First-principles data

Calculations on the (11-1) facet of Ge5Te4Se (C2/m) (half a plane of Ge termination above Te, from the bulk band edges) with r2SCAN+rVV10 yield a surface electron affinity of 4.17 eV.
Calculations on the (10-1) facet of C8H12Li2N2O13 (P21/m) (LiO2 termination above H6O2, from the bulk band edges) with r2SCAN+rVV10 yield a surface electron affinity of 4.42 eV.
Calculations on the (110) surface of ThTi2O6 (C2/c) (ending in O over O and Ti, from the bulk band edges) with HSE06 yield a surface electron affinity of 3.74 eV.
Calculations on the (11-20) surface of K4CdBi2 (R-3m) (9.1 Å film) with LDA yield a surface electron affinity of 3.16 eV.
Calculations on the (11-20) facet of CsReCl6 (R-3) (9.3 Å thick) with HSE06 yield a surface electron affinity of 6.13 eV.
Calculations on the (001) facet of CaAl2O4 (P21/m) (Ca termination above 2 O, from the bulk band edges) with r²SCAN yield a surface electron affinity of -2.62 eV.
With r2SCAN+rVV10, we obtain for the (-111) facet of C18H20N4NiO6 (P-1) (2 H termination above 2 H and HO, from the bulk band edges) a surface electron affinity of 1.67 eV.
With LDA, we obtain for the (010) facet of Ba2CN2Br2 (C2/m) (9.2 Å thick) a surface electron affinity of 1.58 eV.
With r2SCAN+rVV10, we obtain for the (110) facet of Ge4TeSe3 (Pmn21) (Se termination above Ge, from the bulk band edges) a surface electron affinity of 4.04 eV.
Calculations on the (11-1) surface of BaCaCuO3 (C2/m) (ending in Ba over O, from the bulk band edges) with HSE06 yield a surface electron affinity of 1.22 eV.
Calculations on the (001) facet of BaSe3 (Cmcm) (14.6 Å thick) with r²SCAN yield a surface electron affinity of 3.79 eV.
Calculations on the (111) facet of SrYScTe4 (P2/m) (Te termination above SrYScTe2, from the bulk band edges) with HSE06 yield a surface electron affinity of 3.90 eV.
With r²SCAN, we obtain for the (102) surface of AgCuIn2S4 (I-42m) (ending in S over AgCuIn2S2, from the bulk band edges) a surface electron affinity of 5.08 eV.
With r2SCAN+D3(BJ), we obtain for a free-standing 2D crystal of TiSnPtS6 (R3) (2-layer stack) (remark: doubtful: the cells may differ in a second way, such as a distortion that only some of them made, so their differences needn't come from the stated change) a surface electron affinity of 5.68 eV.
With HSE06, we obtain for the (10-1) facet of Sr3B2S6 (C2/c) (S termination above Sr, from the bulk band edges) a surface electron affinity of 2.01 eV.
With r²SCAN, we obtain for the (001) facet of Ba2BiO4 (P1) (O termination above O, 2 Ba and 2 O, from the bulk band edges) a surface electron affinity of 2.14 eV.
Calculations on the (10-2) facet of SrCo(CO3)2 (P-1) (O termination above O and SrCoC2O2, from the bulk band edges) with r2SCAN+U yield a surface electron affinity of 2.34 eV.
With r2SCAN+rVV10, we obtain for a free-standing 2D crystal of Mo2VSe6 (Cm) (1 layer thick) a surface electron affinity of 5.34 eV.
When BaO (Fm-3m) is measured, the surface electron affinity is 1.3 eV. With r²SCAN, we obtain for the (11-20) facet of NiAs-type BaO (11.2 Å thick) a surface electron affinity of 0.57 eV.
Calculations on the (110) facet of monoclinic Gd2MoO6 (O termination above O, O, Mo, 2 O, Gd and O, from the bulk band edges) with r²SCAN yield a surface electron affinity of 5.45 eV.
With HSE06, we obtain for the (0001) facet of K2SrCr2O8 (R-3m) (K termination above 3 O, from the bulk band edges) a surface electron affinity of 1.73 eV.
With HISS+SOC, we obtain for the (001) facet of Pb2HgF6 (Immm) (12.2 Å thick) a surface electron affinity of 2.79 eV.
Calculations on the (001) facet of Hf7ZrO16 (P-1) (2 O termination above 2 Hf, 2 O, 2 O and HfZr, from the bulk band edges) with r²SCAN yield a surface electron affinity of 2.40 eV.
With r²SCAN, we obtain for the (01-12) facet of HgCd2O3 (R-3m) (Cd termination above O, from the bulk band edges) a surface electron affinity of 4.48 eV.